Computed values

Y3Ge4 (space group Cmcm)
functional: r2SCAN+rVV10
net moment: 0.00 μB/formula unit

Li4TlBiO6 (space group C2)
functional: DFT (r2SCAN)
total spin moment: 0.00 μB per formula unit

Ca2CoZnO2S2 (space group P3m1)
functional: DFT (r2SCAN)
remark: another spin order may be lower
total spin moment: 3.00 μB per formula unit

KCoO2 (space group I-42d)
functional: PBE+U
total spin moment: 0.00 μB per formula unit

LaInF6 (space group P21/m)
functional: DFT (r2SCAN)
magnetic moment per formula unit: 0.00 μB

MnIrZn4 (space group Immm)
functional: optB88-vdW
remark: not the ground state
magnetic moment: 3.71 μB/formula unit

Li2CuP (space group P63/mmc)
functional: r2SCAN+rVV10
magnetic moment: 0.00 μB per formula unit

H3B3O3 (space group R3)
functional: r2SCAN+rVV10
magnetic moment per formula unit: 0.00 μB

ErYAgCd (space group F-43m)
functional: DFT (PBEsol)
remark: another spin order may be lower
magnetic moment per formula unit: 2.40 μB

NaTh2Ga2Ge2N2 (space group P-3m1)
functional: DFT (r2SCAN)
magnetic moment: 0.00 μB per formula unit

SrNi5Si3 (space group Cmcm)
functional: DFT (r2SCAN)
magnetic moment: 0.00 μB per formula unit

Ta4W3Ru (space group Im-3m)
functional: DFT (r2SCAN)
magnetic moment: 0.00 μB/formula unit

AgAu18Al17S36 (space group P-3m1)
functional: B3LYP
remark: the magnetic order is undecided
total spin moment: 2.00 μB per formula unit

Er2MgSe4 spinel
functional: DFT (PBE)
remark: 4f moments left out
magnetic moment: 0.00 μB/formula unit

Mn2Co3Ge (space group P6_3/mmc)
functional: HISS
total magnetic moment: 13.21 μB per formula unit

layered LiVO2
functional: hybrid DFT (HSE06)
remark: in its own antiferromagnetic order
magnetic moment: 0.00 μB/formula unit